Calculated properties

According to r²SCAN, HP-CsB$_{5}$O$_{8}$ has an elastic constant (C11) of 42.4 GPa, an elastic constant (C12) of 6.2 GPa, an elastic constant (C13) of 1.6 GPa, an elastic constant (C22) of 136 GPa, an elastic constant (C23) of 117 GPa and an elastic constant (C33) of 181 GPa.

At the r²SCAN level, Ag$_{3}$Bi$_{3}$SnS$_{8}$ (R-3m, no. 166) shows an elastic constant (C11) of 105 GPa, an elastic constant (C12) of 44.7 GPa, an elastic constant (C13) of 42.1 GPa, an elastic constant (C33) of 74.2 GPa, an elastic constant (C44) of 13.4 GPa and an elastic constant (C14) of -0.1 GPa.

At the r2SCAN+U level, NiGa$_{2}$SnO$_{6}$ (R3, no. 146) shows an elastic constant (C11) of 355 GPa, an elastic constant (C12) of 168 GPa, an elastic constant (C13) of 124 GPa, an elastic constant (C33) of 309 GPa, an elastic constant (C44) of 78.1 GPa and an elastic constant (C14) of 15.2 GPa.

At the r2SCAN+rVV10 level, C$_{7}$H$_{8}$O (P2$_{1}$, no. 4) shows an elastic constant (C11) of 15.7 GPa, an elastic constant (C12) of 10.7 GPa, an elastic constant (C13) of 6.3 GPa, an elastic constant (C22) of 21.2 GPa, an elastic constant (C23) of 8.1 GPa and an elastic constant (C33) of 15.5 GPa.

According to r²SCAN, Pt$_{3}$Cu$_{2}$ (R-3m, no. 166) has an elastic constant (C11) of 387 GPa, an elastic constant (C12) of 170 GPa, an elastic constant (C13) of 156 GPa, an elastic constant (C33) of 328 GPa, an elastic constant (C44) of 52.5 GPa and an elastic constant (C14) of -18.6 GPa.

At the r²SCAN level, HfZrTiNi4As4 (Pm) shows an elastic constant (C46) of -0.1 GPa.

At the r²SCAN level, Rb$_{3}$VO$_{3}$S (P2$_{1}$/m, no. 11) shows an elastic constant (C46) of -0.8 GPa.

At the r2SCAN+rVV10 level, Ba$_{2}$MgPd$_{3}$Sb$_{4}$ (P-4m2, no. 115) shows an elastic constant (C11) of 109 GPa, an elastic constant (C12) of 46.6 GPa, an elastic constant (C13) of 57.3 GPa, an elastic constant (C33) of 103 GPa, an elastic constant (C44) of 32.5 GPa and an elastic constant (C66) of 28.0 GPa.

According to r2SCAN and HSE06, Tb$_{3}$FeGaS$_{7}$ (P6$_{3}$, no. 173) has an elastic constant (C11) of 111 GPa, an elastic constant (C12) of 43.2 GPa, an elastic constant (C13) of 47.3 GPa, an elastic constant (C33) of 107 GPa and an elastic constant (C44) of 37.4 GPa.

According to r²SCAN, Pu2Rh2In (P4/mbm) has an elastic constant (C11) of 138 GPa, an elastic constant (C12) of 96.2 GPa, an elastic constant (C13) of 86.9 GPa, an elastic constant (C33) of 123 GPa, an elastic constant (C44) of 31.4 GPa and an elastic constant (C66) of 37.7 GPa.

According to r2SCAN+rVV10, Ba$_{2}$PdCuBi$_{2}$ (P-6m2, no. 187) has an elastic constant (C11) of 94.8 GPa, an elastic constant (C12) of 53.6 GPa, an elastic constant (C13) of 23.5 GPa, an elastic constant (C33) of 66.3 GPa and an elastic constant (C44) of 25.0 GPa.

At the r²SCAN level, Sc$_{6}$WSb$_{2}$ (P-62m, no. 189) shows an elastic constant (C11) of 140 GPa, an elastic constant (C12) of 52.3 GPa, an elastic constant (C13) of 49.7 GPa, an elastic constant (C33) of 114 GPa and an elastic constant (C44) of 59.0 GPa.

According to r²SCAN, LaSi$_{3}$N$_{5}$ (P2$_{1}$2$_{1}$2$_{1}$, no. 19) has an elastic constant (C11) of 352 GPa, an elastic constant (C12) of 117 GPa, an elastic constant (C13) of 117 GPa, an elastic constant (C22) of 349 GPa, an elastic constant (C23) of 119 GPa and an elastic constant (C33) of 228 GPa.

At the r2SCAN+rVV10 level, C12H8MnN10 (P-1) shows an elastic constant (C45) of 3.1 GPa, an elastic constant (C46) of -2.8 GPa and an elastic constant (C56) of -1.2 GPa.

According to r²SCAN, SrMgRh2Ge2 (P4mm) has an elastic constant (C11) of 147 GPa, an elastic constant (C12) of 54.3 GPa, an elastic constant (C13) of 42.1 GPa, an elastic constant (C33) of 70.9 GPa, an elastic constant (C44) of 25.7 GPa and an elastic constant (C66) of 73.0 GPa.

According to r²SCAN, Sc$_{3}$S$_{2}$ (R-3m, no. 166) has an elastic constant (C11) of 166 GPa, an elastic constant (C12) of 37.3 GPa, an elastic constant (C13) of 58.1 GPa, an elastic constant (C33) of 159 GPa, an elastic constant (C44) of 44.9 GPa and an elastic constant (C14) of -23.9 GPa.